First-principles data

Formula, Space group, Case, Theory, Remark, Result, experiment
tetragonal RhPdZn₂, P4/mmm, -, PET-OMAD-S (machine-learned potential), -, lowest Γ-point phonon frequency excluding acoustic modes (imaginary reported as negative) 82.30 1/cm, -
orthorhombic KNa₂P, Pmmn, -, r2SCAN meta-GGA, -, lowest Γ-point phonon frequency excluding acoustic modes (imaginary reported as negative) 52.15 1/cm, -
hexagonal BaTe, P6₃/mmc, at 1.5 GPa, DFT (PBEsol), -, lowest Γ-point phonon frequency excluding acoustic modes (imaginary reported as negative) 62.19 1/cm; ⟨ε∞⟩ 6.357; static refractive index n(0) averaged over directions 2.521; double refraction (ne − no) 0.015, "BaTe (cubic, Fm-3m) at ambient pressure: refractive index 2.44 (at 589 nm, 298 K); BaTe (rock-salt, Fm-3m) at ambient pressure: electronic permittivity 5.66"
tetragonal ZrIr₂Pt, P4/mmm, -, r2SCAN meta-GGA, -, lowest Γ-point phonon frequency excluding acoustic modes (imaginary reported as negative) 128.7 1/cm; ρph(300 K) in the ab plane 8.400 μΩ-cm; ρph(300 K) along c 8.984 μΩ-cm; electron-phonon coupling constant λ 0.241; electronic MFP λe (T = 300 K) 15.37 nm, -
monoclinic KLa₂NbO₆, C2/m, (010)-plane biaxial strain: -1.5%, DFT (PBEsol), -, lowest Γ-point phonon frequency excluding acoustic modes (imaginary reported as negative) 96.71 1/cm, -
BaWAs3, C2/m, at 3 GPa, PET-OMAD-S (machine-learned potential), -, lowest Γ-point phonon frequency excluding acoustic modes (imaginary reported as negative) 56.36 1/cm, -
rhombohedral YTeF, R-3m, -, DFT (PBEsol), -, lowest Γ-point phonon frequency excluding acoustic modes (imaginary reported as negative) 29.07 1/cm, -
monoclinic Ta₂VGeSi₅, C2, -, DFT (PBEsol), -, lowest Γ-point phonon frequency excluding acoustic modes (imaginary reported as negative) 110.6 1/cm; electron-phonon coupling constant λ 0.392; electronic MFP λe (T = 300 K) 5.794 nm, -
monoclinic RuWO₅, C2/c, -, DFT (PBEsol), -, lowest Γ-point phonon frequency excluding acoustic modes (imaginary reported as negative) -153.3 1/cm, -
monoclinic MgCu₂In₂S₅, Cm, (010)-plane biaxial strain: +4.5%, r2SCAN meta-GGA, -, lowest Γ-point phonon frequency excluding acoustic modes (imaginary reported as negative) 50.79 1/cm, -
BiGaSe3, R3m, -, r2SCAN+D3(BJ), -, lowest Γ-point phonon frequency excluding acoustic modes (imaginary reported as negative) 21.94 1/cm, -
8H-ZnS, P63mc, -, Stillinger-Weber (force field), -, lowest Γ-point phonon frequency excluding acoustic modes (imaginary reported as negative) 29.61 1/cm, -
rhombohedral La₂OSeF₂, R-3m, -, r2SCAN meta-GGA, -, lowest Γ-point phonon frequency excluding acoustic modes (imaginary reported as negative) 54.75 1/cm, -
hexagonal VCrIr₃Co₃, P-6m2, -, DFT (PBEsol), -, lowest Γ-point phonon frequency excluding acoustic modes (imaginary reported as negative) 95.23 1/cm, -
tetragonal HfCuGeSi, P4/nmm, -, DFT (PBEsol), -, lowest Γ-point phonon frequency excluding acoustic modes (imaginary reported as negative) 100.5 1/cm, -
tetragonal AgZnGa₆, P4/mmm, -, PET-OMat-S (machine-learned potential), -, lowest Γ-point phonon frequency excluding acoustic modes (imaginary reported as negative) 30.39 1/cm, -
orthorhombic CsH₂I, Pmmn, -, r2SCAN meta-GGA, -, lowest Γ-point phonon frequency excluding acoustic modes (imaginary reported as negative) -177.9 1/cm; ⟨ε∞⟩ 2.647; static refractive index n(0) averaged over directions 1.627, -
monoclinic Cs₂Mg₂SnTe₄, C2/m, -, PET-OMAD-S (machine-learned potential), -, lowest Γ-point phonon frequency excluding acoustic modes (imaginary reported as negative) 40.63 1/cm, -
Ag2Pd3Sn2, R3m, -, PET-OMAD-S (machine-learned potential), -, lowest Γ-point phonon frequency excluding acoustic modes (imaginary reported as negative) 51.55 1/cm, -
hexagonal KBeSb, P-6m2, -, vdW-DF2, -, lowest Γ-point phonon frequency excluding acoustic modes (imaginary reported as negative) 88.32 1/cm, -
cubic N₂H₈AtCl, F-43m, -, r2SCAN meta-GGA, -, lowest Γ-point phonon frequency excluding acoustic modes (imaginary reported as negative) 69.06 1/cm; ⟨ε∞⟩ 3.124; static refractive index n(0) averaged over directions 1.767; double refraction (ne − no) 0.000, -
tetragonal CuNi₂Co₃, P4/mmm, at the lattice parameters of PtNi₂Co₃, MACE-MPA-0 (machine-learned potential), -, lowest Γ-point phonon frequency excluding acoustic modes (imaginary reported as negative) 99.26 1/cm, -
orthorhombic NaAgSe, Cmme, -, DFT (PBEsol), -, lowest Γ-point phonon frequency excluding acoustic modes (imaginary reported as negative) 39.55 1/cm, -
tetragonal Ba₄SbAsBr₂, I-4m2, -, PET-OMat-S (machine-learned potential), -, lowest Γ-point phonon frequency excluding acoustic modes (imaginary reported as negative) 37.51 1/cm, -
AgBi3O6, P2/m, -, r2SCAN meta-GGA, -, lowest Γ-point phonon frequency excluding acoustic modes (imaginary reported as negative) 31.27 1/cm, -
baddeleyite-type NbNO, P2₁/c, (010)-plane biaxial strain: +1%, r2SCAN+D3(BJ), -, lowest Γ-point phonon frequency excluding acoustic modes (imaginary reported as negative) 153.5 1/cm; ⟨ε∞⟩ 9.351; static refractive index n(0) averaged over directions 3.058, -
trigonal TlSiS₃, P-31m, -, DFT-LDA, -, lowest Γ-point phonon frequency excluding acoustic modes (imaginary reported as negative) 23.94 1/cm, -
YAuF6, R-3, -, r2SCAN meta-GGA, doubtful: it relaxed to a cell whose proportions differ from the given one's by over 8%, lowest Γ-point phonon frequency excluding acoustic modes (imaginary reported as negative) -292.6 1/cm, -
L12 Pt₃In, -, +2.25% uniaxial strain parallel to [111], r2SCAN meta-GGA, -, lowest Γ-point phonon frequency excluding acoustic modes (imaginary reported as negative) 91.55 1/cm, -
tetragonal ScNbGe, P4/nmm, -, MACE-MPA-0 (machine-learned potential), -, lowest Γ-point phonon frequency excluding acoustic modes (imaginary reported as negative) 108.9 1/cm, -
rhombohedral InAl₂B₂As₅, R3m, "+2.25% shear, axes [11-20] and [0001]", PET-OMat-S (machine-learned potential), -, lowest Γ-point phonon frequency excluding acoustic modes (imaginary reported as negative) 35.26 1/cm, -
HfPtSi, F-43m, at 5 GPa, DFT (PBEsol), -, "lowest Γ-point phonon frequency excluding acoustic modes (imaginary reported as negative) 194.1 1/cm; lattice thermal conductivity at room temperature, averaged over x, y and z 34.52 W/mK; orientation-averaged phonon thermal conductivity at room temperature for isotopically pure material 35.64 W/mK", -